Calculated properties

[r2SCANh] RuSn (space group P2_13): volume of the unit cell = 135.6 Å³, number of formula units Z = 4
[PET-OMAD-S (machine-learned potential)] PbGe4 (space group Imm2): volume of the unit cell = 521.3 Å³, number of atoms in the cell = 20